antifluorite Li2S [Fm-3m], +1.2% biaxial strain in the (111) plane
functional: GLLB-SC
mean electron effective mass: 0.43 m_e

rhombohedral AlInO3 [R-3c, rhombohedral]
functional: DFT-PBEsol
mean electron effective mass: 0.28 m_e

tetragonal BeCd2Se3 [I-4m2, tetragonal]
functional: DFT (LDA)
mean electron effective mass: 0.11 m_e

orthorhombic Zn4Mg3S3Se4 [Imm2, orthorhombic]
functional: DFT-PBEsol
mean electron effective mass: 0.16 m_e

cubic K4ClF3 [Pm-3m, cubic]
functional: DFT-PBEsol
mean electron effective mass: 0.52 m_e

chalcopyrite GaAlAs2 [I-42d]
functional: DFT-PBEsol
mean electron effective mass: 0.07 m_e

rock-salt NaF [Fm-3m], at 1.5 GPa
functional: mBJ
mean electron effective mass: 0.69 m_e

cubic cesium sodium yttrium chloride [Fm-3m, cubic]
functional: TASK
mean electron effective mass: 1.92 m_e

Na2Te [Fm-3m]
functional: GLLB-SC
mean electron effective mass: 0.28 m_e

w-aluminum nitride, external pressure of 1.5 GPa
functional: mBJ
mean electron effective mass: 0.34 m_e

rock-salt strontium telluride [Fm-3m, cubic]
functional: DFT-PBEsol
mean electron effective mass: 0.33 m_e

tetragonal ordered Mg0.5Zn0.5Te [P-4m2, tetragonal], (001)-plane biaxial strain: -0.5%
functional: PBE+D3
mean electron effective mass: 0.12 m_e

orthorhombic AlB3N4 [Imm2, orthorhombic], external pressure of 4.5 GPa
functional: r²SCAN+D3(BJ)
mean electron effective mass: 0.62 m_e

rock-salt sodium bromide, external pressure of 2 GPa
functional: PBE+D4
mean electron effective mass: 0.31 m_e

trigonal HfSiC2 [P3m1, trigonal], (0001)-plane biaxial strain: -1.6%
functional: DFT-PBEsol
remark: doubtful
mean electron effective mass: 0.37 m_e

rock-salt magnesium sulfide, biaxially strained by +2% in the (001) plane, cell otherwise fixed
functional: MS2
mean electron effective mass: 0.36 m_e